Calculated properties

crystal	space group	system	method	total magnetic moment per atom [Bohr magnetons per atom]
BaTi2P4O14	C2/c	-	r²SCAN+U	0.10
ZnHfN2	P3m1	-	hybrid DFT (HSE06)	0.00
WNiEuSrO6	F-43m	-	r²SCAN+U	0.00
Pt3MnLa2As4	P-4m2	in the ferromagnetic phase	LAK	0.43
Cu5InTe4	P4/mmm	-	r²SCAN+rVV10	0.00
HgIBr	Cmc21	-	r²SCAN+rVV10	0.00
NpBC	Cmcm	-	DFT (r2SCAN)	0.00
alluaudite-like AgNi3H2P3O12	-	-	r²SCAN+U	0.10
PbHgPd2	Fm-3m	-	DFT (r2SCAN)	0.00
Rh4SrB4	Cmmm	-	DFT-PBEsol	0.00
ZnCd4S5	R3m	-	hybrid DFT (HSE06)	0.00
CsSb3O8	C2/c	-	DFT (r2SCAN)	0.00